First-principles data

At the r²SCAN level, La₃O₄Te (P4/mmm) shows an interband imaginary permittivity ε″ at 0.5 eV of 13, an interband imaginary permittivity ε″ at 0.75 eV of 4.6, an interband imaginary permittivity ε″ at 1 eV of 2.8, an interband imaginary permittivity ε″ at 1.25 eV of 1.7, an interband imaginary permittivity ε″ at 1.5 eV of 0.98 and an interband imaginary permittivity ε″ at 2 eV of 0.50.